Computed values

According to HSEsol, Ca2 In1 Na1 S4 (Cmmm, no. 65) has a calculated Eg^dir of 2.50 eV and a mass density of 3.33 g/cc.
According to DFT-HSE06, Pt3 S8 Ta2 (Pbam, no. 55) has a calculated Eg^dir of 1.41 eV.
When Br1 S1 Sb1 (Pnma) is measured, the band gap is 2.2 eV (single crystal, photoconductivity spectrum). According to DFT-HSE06, Br1 S1 Sb1 (Pnma, no. 62) has a calculated Eg^dir of 2.54 eV.
At the r2SCAN+rVV10 level, Cs2 Ge1 Hg1 O4 (C2, no. 5) shows a calculated Eg^dir of 2.80 eV.
At the DFT-HSE06 level, O7 P2 Si1 (P63/m, no. 176) shows a calculated Eg^dir of 8.19 eV.
At the DFT-HSE06 level, Ga1 H4 Na1 (Cmcm, no. 63) shows a calculated Eg^dir of 3.19 eV.
At the DFT-HSE06 level, Ba1 O7 S2 (Cc, no. 9) shows a calculated Eg^dir of 7.34 eV, a mass density of 3.61 g/cc and an energy relative to competing phases of 37 meV per atom.
At the DFT-HSE06 level, Zn2As2S (P2221) shows a calculated Eg^dir of 2.33 eV.
According to DFT-HSE06, CsPdPtSe3 (C2/m) has a calculated Eg^dir of 1.04 eV.
According to r2SCAN+U+rVV10, As1 Cl5 Mg1 Mn3 (P21/m, no. 11) has a calculated Eg^dir of 2.13 eV.
According to DFT-HSE06, AgTi2(AsO4)3 (R-3c) has a calculated Eg^dir of 3.56 eV.
At the HSEsol level, SrAl2S4 (I-4) shows a calculated Eg^dir of 4.95 eV, a mass density of 2.71 g/cc and an energy relative to competing phases of 64 meV per atom.
According to DFT-HSE06, B2 O6 U1 (P-3m1, no. 164) has a calculated Eg^dir of 3.00 eV.
When Be1 O1 (P63mc) is measured, the band gap is 10.6 eV. At the DFT-HSE06 level, Be1 O1 (Pbam, no. 55) shows a calculated Eg^dir of 9.35 eV.
In the lab, Ca1 O3 Sn1 (perovskite type, Pnma) shows a density of 5.572 g/cm³ (X-ray cell volume). According to r2SCANh, Ca1 O3 Sn1 (R-3, no. 148) has a calculated Eg^dir of 5.01 eV and a mass density of 5.18 g/cc.
At the DFT-HSE06 level, BiSb(BO3)2 (Pc) shows a calculated Eg^dir of 4.83 eV.
At the r2SCAN+rVV10 level, Bi1 Br1 I5 V1 (Cc, no. 9) shows a calculated Eg^dir of 0.48 eV.
According to DFT-HSE06, F7 Lu1 Tl1 Y1 (Cmcm, no. 63) has a calculated Eg^dir of 6.64 eV.
At the DFT-HSE06 level, NiAs-type MgS shows a calculated Eg^dir of 4.73 eV.
At the DFT-HSE06 level, Cd3 Sb3 Tl2 (C2/m, no. 12) shows a calculated Eg^dir of 0.60 eV.
At the DFT-HSE06 level, N7 P4 Rb1 (Pnma, no. 62) shows a calculated Eg^dir of 5.37 eV.
According to DFT-HSE06, TlScO2 (R-3m) has a calculated Eg^dir of 1.75 eV.
According to r2SCAN+rVV10, Cs1 O4 S1 Tl1 (P-3m1, no. 164) has a calculated Eg^dir of 4.47 eV.
According to r2SCAN+D4, F1 H1 O2 Te1 (P212121, no. 19) has a calculated Eg^dir of 4.38 eV.